Computed values

Compound  Space group  Case  Method  Plasma energy in r2SCAN [eV]
TiWSi4  F222  spin-orbit: if heavy  the bands' velocities (r2SCAN, with PBEsol's spin-orbit correction)  3.30